According to r²SCAN+rVV10, calcium lanthanum yttrium telluride (CaLaY$_2$Te$_4$) (P2/m, #10) has a ρλ along the worst axis of 21.9 ×10⁻¹⁶ Ω m².